DFT-r2SCAN gives silver copper fluoride (Ag3CuF7) [Cm] an elastic stiffness constant C11 of 110 GPa, an elastic stiffness constant C12 of 50.7 GPa, an elastic stiffness constant C13 of 55.1 GPa, an elastic stiffness constant C22 of 78.0 GPa, an elastic stiffness constant C23 of 63.1 GPa and an elastic stiffness constant C33 of 89.3 GPa.

r2SCAN+rVV10 predicts that C20H6F8N6O6 [P-1] has an elastic stiffness constant C11 of 20.9 GPa, an elastic stiffness constant C12 of 8.7 GPa, an elastic stiffness constant C13 of 8.4 GPa, an elastic stiffness constant C22 of 20.1 GPa, an elastic stiffness constant C23 of 14.1 GPa and an elastic stiffness constant C33 of 29.4 GPa.

DFT-r2SCAN predicts that magnesium platinum silicide (Mg2PtSi2) [C2/m] has an elastic stiffness constant C46 of 13.4 GPa.

r2SCAN+rVV10 gives C28H20Fe2N4O20Sr [P-1] an elastic stiffness constant C44 of 10.5 GPa, an elastic stiffness constant C55 of 7.7 GPa, an elastic stiffness constant C66 of 12.5 GPa, an elastic stiffness constant C14 of 4.7 GPa, an elastic stiffness constant C15 of 0.0 GPa and an elastic stiffness constant C16 of -1.4 GPa.

r2SCAN+U gives CaMnAl4SiO3(PO4)3(OH)5 [C2/m] an elastic stiffness constant C11 of 202 GPa, an elastic stiffness constant C12 of 57.2 GPa, an elastic stiffness constant C13 of 78.6 GPa, an elastic stiffness constant C22 of 204 GPa, an elastic stiffness constant C23 of 59.9 GPa and an elastic stiffness constant C33 of 200 GPa.

DFT-r2SCAN gives SrAu2(SO4)4 [C2/c] an elastic stiffness constant C46 of 2.4 GPa.

DFT-r2SCAN gives the Fe-Ni-Ir compound FeNiIr6 [P4/mmm] an elastic stiffness constant C11 of 467 GPa, an elastic stiffness constant C12 of 231 GPa, an elastic stiffness constant C13 of 232 GPa, an elastic stiffness constant C33 of 464 GPa, an elastic stiffness constant C44 of 201 GPa and an elastic stiffness constant C66 of 203 GPa.

r2SCAN+U predicts that manganese oxide (Mn4O7) [P-1] has an elastic stiffness constant C45 of -14.1 GPa, an elastic stiffness constant C46 of -1.7 GPa and an elastic stiffness constant C56 of -7.7 GPa.

r2SCAN+U gives zinc iron vanadium oxide (Zn2FeV3O11) [P-1] an elastic stiffness constant C11 of 215 GPa, an elastic stiffness constant C12 of 102 GPa, an elastic stiffness constant C13 of 108 GPa, an elastic stiffness constant C22 of 201 GPa, an elastic stiffness constant C23 of 95.1 GPa and an elastic stiffness constant C33 of 176 GPa.

DFT-r2SCAN gives the Ho-Co-Ga compound HoCoGa [Pnma] an elastic stiffness constant C11 of 139 GPa, an elastic stiffness constant C12 of 41.9 GPa, an elastic stiffness constant C13 of 54.3 GPa, an elastic stiffness constant C22 of 182 GPa, an elastic stiffness constant C23 of 64.3 GPa and an elastic stiffness constant C33 of 118 GPa.

r2SCAN+rVV10 gives C19H25NO8 [P1] an elastic stiffness constant C45 of -2.4 GPa, an elastic stiffness constant C46 of 0.9 GPa and an elastic stiffness constant C56 of 1.5 GPa.

DFT-r2SCAN gives the Th-Zn compound ThZn4 [I4/mmm] an elastic stiffness constant C11 of 177 GPa, an elastic stiffness constant C12 of 43.5 GPa, an elastic stiffness constant C13 of 76.8 GPa, an elastic stiffness constant C33 of 132 GPa, an elastic stiffness constant C44 of 66.6 GPa and an elastic stiffness constant C66 of 46.7 GPa.

r2SCAN+rVV10 gives C34H42Cl2N2 [P-1] an elastic stiffness constant C24 of -2.4 GPa, an elastic stiffness constant C25 of 1.4 GPa, an elastic stiffness constant C26 of -1.9 GPa, an elastic stiffness constant C34 of -1.7 GPa, an elastic stiffness constant C35 of -4.6 GPa and an elastic stiffness constant C36 of -2.2 GPa.

r2SCAN+U predicts that barium thulium iron oxide (BaTmFe4O7) [P2_1] has an elastic stiffness constant C11 of 157 GPa, an elastic stiffness constant C12 of 110 GPa, an elastic stiffness constant C13 of 78.9 GPa, an elastic stiffness constant C22 of 184 GPa, an elastic stiffness constant C23 of 105 GPa and an elastic stiffness constant C33 of 172 GPa.

DFT-r2SCAN predicts that tantalum tungsten arsenide (Ta5WAs2) [Immm] has an elastic stiffness constant C44 of 93.0 GPa, an elastic stiffness constant C55 of 71.3 GPa and an elastic stiffness constant C66 of 58.3 GPa.

DFT-r2SCAN gives the Fe-Ni compound FeNi3 [Cmmm] an elastic stiffness constant C11 of 387 GPa, an elastic stiffness constant C12 of 161 GPa, an elastic stiffness constant C13 of 79.3 GPa, an elastic stiffness constant C22 of 295 GPa, an elastic stiffness constant C23 of 179 GPa and an elastic stiffness constant C33 of 355 GPa.

DFT-r2SCAN predicts that the Ni-Rh-Ga compound NiRh3Ga [Cmcm] has an elastic stiffness constant C11 of 327 GPa, an elastic stiffness constant C12 of 207 GPa, an elastic stiffness constant C13 of 154 GPa, an elastic stiffness constant C22 of 263 GPa, an elastic stiffness constant C23 of 208 GPa and an elastic stiffness constant C33 of 330 GPa.

DFT-r2SCAN predicts that manganese cobalt germanide (Mn6Co5Ge) [Cmmm] has an elastic stiffness constant C44 of 141 GPa, an elastic stiffness constant C55 of 140 GPa and an elastic stiffness constant C66 of 63.0 GPa.

DFT-r2SCAN predicts that LaMg2Cu2 [C2/m] has an elastic stiffness constant C46 of -7.2 GPa.

DFT-r2SCAN gives the Ti-V-Ga compound Ti5VGa2 [P-4m2] an elastic stiffness constant C11 of 214 GPa, an elastic stiffness constant C12 of 73.9 GPa, an elastic stiffness constant C13 of 69.7 GPa, an elastic stiffness constant C33 of 225 GPa, an elastic stiffness constant C44 of 58.0 GPa and an elastic stiffness constant C66 of 65.6 GPa.

DFT-r2SCAN gives niobium nickel selenide (Nb2Ni3Se8) [Pbam] an elastic stiffness constant C11 of 36.6 GPa, an elastic stiffness constant C12 of 12.6 GPa, an elastic stiffness constant C13 of 11.0 GPa, an elastic stiffness constant C22 of 63.5 GPa, an elastic stiffness constant C23 of 14.9 GPa and an elastic stiffness constant C33 of 147 GPa.

DFT-r2SCAN gives lead zirconium oxide (PbZr3O8) [I-42m] an elastic stiffness constant C11 of 415 GPa, an elastic stiffness constant C12 of 130 GPa, an elastic stiffness constant C13 of 78.7 GPa, an elastic stiffness constant C33 of 259 GPa, an elastic stiffness constant C44 of 19.5 GPa and an elastic stiffness constant C66 of 17.8 GPa.

DFT-r2SCAN gives V2MnPd9 [P4/mmm] an elastic stiffness constant C11 of 228 GPa, an elastic stiffness constant C12 of 154 GPa, an elastic stiffness constant C13 of 145 GPa, an elastic stiffness constant C33 of 223 GPa, an elastic stiffness constant C44 of 98.7 GPa and an elastic stiffness constant C66 of 108 GPa.

DFT-r2SCAN gives Ca4GeN4 [P2_1/c] an elastic stiffness constant C46 of 15.3 GPa.

r2SCAN+U and HSE06 predicts that NiCr2TiO6 [R3] has an elastic stiffness constant C15 of 4.5 GPa.

DFT-r2SCAN gives CrOSe [C2/m] an elastic stiffness constant C11 of 181 GPa, an elastic stiffness constant C12 of 60.2 GPa, an elastic stiffness constant C13 of 82.4 GPa, an elastic stiffness constant C22 of 170 GPa, an elastic stiffness constant C23 of 51.2 GPa and an elastic stiffness constant C33 of 253 GPa.

r2SCAN+rVV10 gives Ag(NO3)2 (silver(II) nitrate) [C2/c] an elastic stiffness constant C11 of 46.3 GPa, an elastic stiffness constant C12 of 57.6 GPa, an elastic stiffness constant C13 of 17.6 GPa, an elastic stiffness constant C22 of 85.0 GPa, an elastic stiffness constant C23 of 19.7 GPa and an elastic stiffness constant C33 of 21.4 GPa.

DFT-r2SCAN gives Ba3Mg4Au4 [Immm] an elastic stiffness constant C44 of 12.9 GPa, an elastic stiffness constant C55 of 14.4 GPa and an elastic stiffness constant C66 of 34.4 GPa.

DFT-r2SCAN gives Mg8InGa2 [C2/m] an elastic stiffness constant C44 of 21.5 GPa, an elastic stiffness constant C55 of 13.1 GPa, an elastic stiffness constant C66 of 20.3 GPa, an elastic stiffness constant C15 of -6.1 GPa, an elastic stiffness constant C25 of 4.4 GPa and an elastic stiffness constant C35 of -2.8 GPa.

r2SCAN+rVV10 predicts that Ba2CuAuP2 [P-6m2] has an elastic stiffness constant C11 of 123 GPa, an elastic stiffness constant C12 of 42.6 GPa, an elastic stiffness constant C13 of 44.2 GPa, an elastic stiffness constant C33 of 98.5 GPa and an elastic stiffness constant C44 of 38.0 GPa.

r2SCAN+rVV10 gives C12H13NO2 [P21] an elastic stiffness constant C46 of -1.1 GPa.

DFT-r2SCAN predicts that the Nd-Au-Sn compound NdAuSn [P6_3/mmc] has an elastic stiffness constant C11 of 158 GPa, an elastic stiffness constant C12 of 85.9 GPa, an elastic stiffness constant C13 of 50.0 GPa, an elastic stiffness constant C33 of 84.0 GPa and an elastic stiffness constant C44 of 34.8 GPa.